Computed values

CsGeSbBr6 (P312, #149) / HSE / C33 10.88 GPa / C44 4.32 GPa / Hill-averaged Poisson ratio 0.343 / longitudinal sound velocity v_l (polycrystalline) 2.100 km/s / shear sound speed (polycrystalline) 1.028 km/s / θ_D from elastic constants 98.92 K
helvite (Be3Mn4Si3O12S) / B3LYP / C33 173 GPa / C44 57.9 GPa / C66 57.9 GPa